Calculations on the point defect Eu_Mg in chalcopyrite MgGeSb2 with r²SCAN+rVV10 with HSE06 band edges yield a charge-state transition level (+1/0) referenced to the VBM of 0.06 eV and a charge-state transition level (+1/0) under the CBM of 0.93 eV.
Calculations on the point defect N_i in tetragonal BeCN2 (space group I-42d, no. 122) with r²SCAN with HSE06 band edges yield a charge-state transition level (−2/−3) referenced to the VBM of 5.50 eV and a charge-state transition level (−2/−3) under the CBM of 0.30 eV.
With HSE06, we obtain for the point defect Cl_O in triclinic C15H15NO8 (space group P-1, no. 2) (atomic position 2i: 0.24, 0.18, 0.46) a charge-state transition level (+1/0) referenced to the VBM of 0.47 eV, a charge-state transition level (+1/0) under the CBM of 2.80 eV, a charge-state transition level (0/−1) referenced to the VBM of 2.50 eV and a charge-state transition level (0/−1) under the CBM of 0.77 eV.
With HSE06, we obtain for the point defect W_Nb in sulvanite-type Cu3NbTe4 (remark: further charges may be stable) a charge-state transition level (+1/0) referenced to the VBM of 1.00 eV, a charge-state transition level (+1/0) under the CBM of 0.52 eV, a charge-state transition level (0/−1) referenced to the VBM of 1.45 eV and a charge-state transition level (0/−1) under the CBM of 0.07 eV.
Calculations on O on N's site in MgCN2 (space group P63/mmc) with r²SCAN with HSE06 band edges yield a charge-state transition level (+1/0) referenced to the VBM of 3.03 eV, a charge-state transition level (+1/0) under the CBM of 1.94 eV, a charge-state transition level (0/−1) referenced to the VBM of 3.36 eV and a charge-state transition level (0/−1) under the CBM of 1.61 eV.
With HSE06, we obtain for the point defect O_i in tetragonal LaAsO4 (space group I41/a, no. 88) a charge-state transition level (+2/+1) referenced to the VBM of 1.15 eV, a charge-state transition level (+2/+1) under the CBM of 5.12 eV, a charge-state transition level (+1/0) referenced to the VBM of 1.42 eV, a charge-state transition level (+1/0) under the CBM of 4.86 eV, a charge-state transition level (0/−2) referenced to the VBM of 3.29 eV and a charge-state transition level (0/−2) under the CBM of 2.99 eV.
With r²SCAN with HSE06 band edges, we obtain for the point defect Li_Ca in spurrite Ca5Si2O8(CO3) (Wyckoff position 4e at (0.33, 0.01, 0.13)) (remark: further charges may be stable) a charge-state transition level (0/−1) referenced to the VBM of 1.15 eV and a charge-state transition level (0/−1) under the CBM of 5.25 eV.
With HSE06, we obtain for Sb on Si's site in amorphous Si3N4 (mean over sites) (remark: this method failed its lab check in oxides; a learned potential made the glass) a charge-state transition level (+1/0) referenced to the VBM of 1.63 eV, a charge-state transition level (+1/0) under the CBM of 2.58 eV, a charge-state transition level (0/−1) referenced to the VBM of 1.57 eV, a charge-state transition level (0/−1) under the CBM of 2.64 eV, a charge-state transition level (+1/−1) referenced to the VBM of 1.60 eV and a charge-state transition level (+1/−1) under the CBM of 2.61 eV.
With r²SCAN with HSE06 band edges, we obtain for the point defect F_O in kappa-Al2O3 (Wyckoff position 4a (0.02, 0.82, 0.13)) (remark: further charges may be stable) a charge-state transition level (+1/−1) referenced to the VBM of 6.58 eV and a charge-state transition level (+1/−1) under the CBM of 0.42 eV.
Calculations on the point defect Dy_Sr in cubic Sr6SnO8 (space group Fm-3m, no. 225) with HSE06 (remark: further charges may be stable; 4f levels left out) yield a charge-state transition level (+1/0) referenced to the VBM of 3.93 eV and a charge-state transition level (+1/0) under the CBM of 0.04 eV.
Calculations on the Sc_Al–Li_Al complex in wurtzite AlN with r²SCAN yield a charge-state transition level (+1/0) referenced to the VBM of -0.01 eV, a charge-state transition level (0/−1) referenced to the VBM of 0.66 eV and a charge-state transition level (−1/−2) referenced to the VBM of 1.31 eV.
Calculations on Zr on Sc's site in YScO3 (space group Pnma) with HSE06 yield a charge-state transition level (+1/0) referenced to the VBM of 5.50 eV, a charge-state transition level (+1/0) under the CBM of 0.83 eV, a charge-state transition level (0/−2) referenced to the VBM of 5.52 eV, a charge-state transition level (0/−2) under the CBM of 0.81 eV, a charge-state transition level (−2/−3) referenced to the VBM of 6.32 eV and a charge-state transition level (−2/−3) under the CBM of 0.01 eV.
Calculations on the V_B–Be_B complex in h-BN with r²SCAN (remark: Be_B–v_B(-3) may not be converged; Be_B–v_B can rearrange into a lower defect) yield a charge-state transition level (−2/−3) referenced to the VBM of 3.84 eV.
With HSE06, we obtain for the point defect K_i in orthorhombic KNaTe (space group Pnma, no. 62) a charge-state transition level (+1/0) referenced to the VBM of 2.84 eV and a charge-state transition level (+1/0) under the CBM of 0.06 eV.
With HSE06, we obtain for the point defect Sb_Si in melt-quenched amorphous SiO2 (site-averaged) (remark: this method failed its lab check; a learned potential made the glass; HSE06 spreads holes too much in silica) a charge-state transition level (+1/0) referenced to the VBM of 2.79 eV, a charge-state transition level (+1/0) under the CBM of 4.70 eV, a charge-state transition level (0/−1) referenced to the VBM of 3.53 eV, a charge-state transition level (0/−1) under the CBM of 3.96 eV, a charge-state transition level (+1/−1) referenced to the VBM of 3.16 eV and a charge-state transition level (+1/−1) under the CBM of 4.33 eV.
With HSE06, we obtain for the point defect S_F in orthorhombic Ba3AlF9 (space group Pnma, no. 62) (on the 4c site with fractional coordinates (0.36, 0.25, 0.65)) (remark: further charges may be stable) a charge-state transition level (+3/+1) referenced to the VBM of 2.87 eV, a charge-state transition level (+3/+1) under the CBM of 6.08 eV, a charge-state transition level (+1/0) referenced to the VBM of 3.41 eV, a charge-state transition level (+1/0) under the CBM of 5.54 eV, a charge-state transition level (0/−1) referenced to the VBM of 4.13 eV and a charge-state transition level (0/−1) under the CBM of 4.82 eV.
Calculations on the point defect Ca_W in scheelite CaWO4 with HSE06 yield a charge-state transition level (+4/+2) referenced to the VBM of 1.14 eV, a charge-state transition level (+4/+2) under the CBM of 4.54 eV, a charge-state transition level (+2/+1) referenced to the VBM of 1.19 eV, a charge-state transition level (+2/+1) under the CBM of 4.49 eV, a charge-state transition level (+1/0) referenced to the VBM of 1.71 eV and a charge-state transition level (+1/0) under the CBM of 3.98 eV.
Calculations on interstitial H in 2H-CuAlO2 (space group P63/mmc) with r²SCAN with HSE06 band edges yield a charge-state transition level (0/−1) referenced to the VBM of 2.46 eV and a charge-state transition level (0/−1) under the CBM of 1.03 eV.
With HSE06, we obtain for the point defect Sn_i in beta-SnB4O7 (remark: further charges may be stable) a charge-state transition level (+4/+2) referenced to the VBM of 1.89 eV, a charge-state transition level (+4/+2) under the CBM of 2.91 eV, a charge-state transition level (+2/0) referenced to the VBM of 2.96 eV and a charge-state transition level (+2/0) under the CBM of 1.83 eV.
With r²SCAN+rVV10 with HSE06 band edges, we obtain for the point defect O_Te in wurtzite ZnTe a charge-state transition level (0/−1) referenced to the VBM of 1.75 eV, a charge-state transition level (0/−1) under the CBM of 0.59 eV, a charge-state transition level (−1/−2) referenced to the VBM of 2.00 eV and a charge-state transition level (−1/−2) under the CBM of 0.34 eV.
With HSE06, we obtain for the point defect Bi_Tl in rhombohedral TlBiTe2 (space group R-3m, no. 166) (remark: further charges may be stable) a charge-state transition level (+2/+1) referenced to the VBM of 0.67 eV, a charge-state transition level (+2/+1) under the CBM of 0.00 eV, a charge-state transition level (+1/0) referenced to the VBM of 0.67 eV and a charge-state transition level (+1/0) under the CBM of 0.00 eV.
With HSE06, we obtain for F on Te's site in SrCa2Te3 (space group Immm) (site 4j at 0.5 0 0.17) (remark: further charges may be stable) a charge-state transition level (+1/0) referenced to the VBM of 2.29 eV and a charge-state transition level (+1/0) under the CBM of 0.04 eV.
Calculations on the point defect H_i in orthorhombic MgZnSe2 (space group Pmc21, no. 26) with r²SCAN+rVV10 with HSE06 band edges yield a charge-state transition level (+1/−1) referenced to the VBM of 1.73 eV and a charge-state transition level (+1/−1) under the CBM of 1.27 eV.
With r²SCAN with HSE06 band edges, we obtain for the point defect H_i in orthorhombic YOF (space group Pnma, no. 62) a charge-state transition level (+1/−1) referenced to the VBM of 3.70 eV and a charge-state transition level (+1/−1) under the CBM of 2.96 eV.